First-principles data

L12 TiAl<sub>3</sub> (-3% uniaxial strain along [110]) was studied in PET-MAD-S 1.6 (machine-learned potential), where its volume equals 15 Å³ per atom.
LaNb2Si2C (space group P4/mmm) was studied in vdW-DF2, where its volume equals 19 Å³ per atom.
NaBa<sub>4</sub>CuC<sub>2</sub>O<sub>10</sub> (space group I-42m, tetragonal) (at 6 GPa) was studied in DFT (r2SCAN), where its volume equals 14 Å³ per atom.
MgNb<sub>2</sub>N<sub>4</sub> (space group P3, trigonal) was studied in r²SCAN+rVV10, where its volume equals 13 Å³ per atom.